First-principles data

LiInGeTe₄ [I-4]; an optimally tuned hybrid (PBE-based); tuned fraction of short-range exact exchange 31.3 %; spatial spread of the Wannier orbital on which the hybrid functional is tuned 3.05 Å²
KMgBi [P4/nmm]; an optimally tuned hybrid (PBE-based); tuned fraction of short-range exact exchange 35.2 %; spatial spread of the Wannier orbital on which the hybrid functional is tuned 3.80 Å²
MgSnN₂ [I-42d]; an optimally tuned hybrid (PBE-based); tuned fraction of short-range exact exchange 20.1 %; spatial spread of the Wannier orbital on which the hybrid functional is tuned 1.42 Å²
cubic CdO2 [Pa-3]; an optimally tuned hybrid (PBE-based); tuned fraction of short-range exact exchange 24.9 %; spatial spread of the Wannier orbital on which the hybrid functional is tuned 0.89 Å²
CaZnOS [P6₃mc]; an optimally tuned hybrid (PBE-based); tuned fraction of short-range exact exchange 33.8 %; spatial spread of the Wannier orbital on which the hybrid functional is tuned 2.15 Å²
TlAlF₄ [I4/mcm]; an optimally tuned hybrid (PBE-based); tuned fraction of short-range exact exchange 57.4 %; spatial spread of the Wannier orbital on which the hybrid functional is tuned 1.00 Å²
Na₃Cu₃P₂ [R-3m]; an optimally tuned hybrid (PBE-based); tuned fraction of short-range exact exchange 21.2 %; spatial spread of the Wannier orbital on which the hybrid functional is tuned 3.22 Å²
NaNbO2(OH)2 [Pc]; an optimally tuned hybrid (PBE-based); tuned fraction of short-range exact exchange 22.6 %; spatial spread of the Wannier orbital on which the hybrid functional is tuned 1.11 Å²
K2Se3 [Cmc21]; an optimally tuned hybrid (PBE-based); tuned fraction of short-range exact exchange 36.4 %; spatial spread of the Wannier orbital on which the hybrid functional is tuned 4.41 Å²
Th3N4 [R-3m]; an optimally tuned hybrid (PBE-based); tuned fraction of short-range exact exchange 14.8 %; spatial spread of the Wannier orbital on which the hybrid functional is tuned 2.49 Å²
BiBeHBO₄(OH) [P1]; an optimally tuned hybrid (PBE-based); tuned fraction of short-range exact exchange 30.4 %; spatial spread of the Wannier orbital on which the hybrid functional is tuned 0.88 Å²
WPo₃O₉ [R-3]; an optimally tuned hybrid (PBE-based); tuned fraction of short-range exact exchange 19.6 %; spatial spread of the Wannier orbital on which the hybrid functional is tuned 1.17 Å²
InS [Pnma]; an optimally tuned hybrid (PBE-based); tuned fraction of short-range exact exchange 25.3 %; spatial spread of the Wannier orbital on which the hybrid functional is tuned 2.50 Å²
BaMg₂N₂ [P-3m1]; an optimally tuned hybrid (PBE-based); tuned fraction of short-range exact exchange 18.4 %; spatial spread of the Wannier orbital on which the hybrid functional is tuned 2.03 Å²
ZnGeN₂ [Pmc2₁]; an optimally tuned hybrid (PBE-based); tuned fraction of short-range exact exchange 21.6 %; spatial spread of the Wannier orbital on which the hybrid functional is tuned 1.39 Å²
BaAl2S4 [Ama2]; an optimally tuned hybrid (PBE-based); tuned fraction of short-range exact exchange 36.8 %; spatial spread of the Wannier orbital on which the hybrid functional is tuned 2.16 Å²
Cs₂UO₄ [I4/mmm]; an optimally tuned hybrid (PBE-based); tuned fraction of short-range exact exchange 18.9 %; spatial spread of the Wannier orbital on which the hybrid functional is tuned 1.64 Å²